crystal & symmetry & system & functional & result \\
\hline
periclase (MgO) & - & magnesium vacancy paired with boron incorporated on the magnesium sublattice & PBE0 & (+2/+1) charge transition level above the VBM 0.41 eV; (+1/0) charge transition level above the VBM 0.71 eV; (0/-1) charge transition level above the VBM 1.02 eV \\
Sc$_2$MgCBi & No. 123 & - & DFT-r2SCAN & reflectivity at 450 nm 45 %; reflectivity at 550 nm 42 %; reflectivity at 633 nm 40 %; reflectivity at 650 nm 40 % \\
Sc$_2$MgZrC & No. 123 & - & DFT-r2SCAN & imaginary part of the dielectric constant due to interband transitions at 3 eV 12; imaginary part of the dielectric constant due to interband transitions at 5 eV 6.9 \\
Bi$_2$Ti$_4$O$_{11}$(100) [C2/c]/Si(100) [Fd$\bar{3}$m] interface, fit 2 & - & - & r2SCAN+rVV10 & shortest nearest-neighbour distance across the interface 1.67 Å; dipole potential step across the interface -1.05 eV \\